When Al3Pr4Si (Pmm2) is calculated with DFT (r2SCAN), the volume of the conventional unit cell is 221.4 Å³ and the number of atoms in the cell is 8.
When CuTi (P4/nmm) is calculated with DFT-PBEsol, the unit-cell volume (12 atoms) is 167.9 Å³.
When Ag7AuBi2In4Sb2 (Cm) is calculated with PET-OMAD-S (machine-learned potential), the volume of the conventional unit cell (Z = 2) is 689.1 Å³.
When Sr3MnSnO7 (I4mm) is calculated with r2SCAN+U, the cell volume V is 316.8 Å³ and the number of atoms in the cell is 24.
When C4HfMoTi2 (C2/m) is calculated with PET-OMat-S (machine-learned potential), the unit cell volume (Z = 2) is 172.0 Å³.
We ran HISS on cubic SbTi3 and found that its cell volume is 138.6 Å³, its number of formula units Z is 2 and its volume per atom is 17.32 Å³.
We ran GFN1-xTB (tight binding) on SiGe (P-3m1) and found that its conventional cell volume (4 atoms) is 92.25 Å³ and its volume per atom is 23.06 Å³.
We ran DFT (r2SCAN) on RhV (P4/mmm) and found that its volume of the conventional unit cell (2 atoms) is 26.80 Å³.
When K2CoCl2F4 (C2/m) is calculated with r2SCAN+U, the unit cell volume (18 atoms) is 333.2 Å³ and the volume per atom is 18.51 Å³.
We ran DFT-PBE on Pd2Si (P63/mmc) and found that its conventional cell volume (6 atoms) is 86.57 Å³.
We ran r2SCAN+D4 on AsLiSTe (Pmc21) and found that its unit cell volume (8 atoms) is 191.2 Å³ and its volume per atom is 23.90 Å³.
When CuUBr6 (C2) is calculated with r2SCAN+rVV10, the volume of the unit cell is 495.0 Å³ and the number of atoms in the cell is 16.
We ran PET-OMat-S+D3(BJ) (machine-learned potential) on AgBaBiTe3 (P21/m) and found that its cell volume is 401.2 Å³ and its number of formula units Z is 2.
We ran DFT (LDA) on Br2GeI2Sn (R3m) and found that its unit cell volume (hexagonal axes) is 579.4 Å³ and its number of atoms in the cell is 18.
We ran DFT (LDA) on AsCdSbSn (I212121) and found that its conventional cell volume is 477.8 Å³ and its number of formula units Z is 4.
When Mo2S7SeW2 (Pm) is calculated with PET-OMAD-S+D3(BJ) (machine-learned potential), the cell volume is 200.6 Å³, the number of atoms in the cell is 12 and the volume per atom is 16.71 Å³.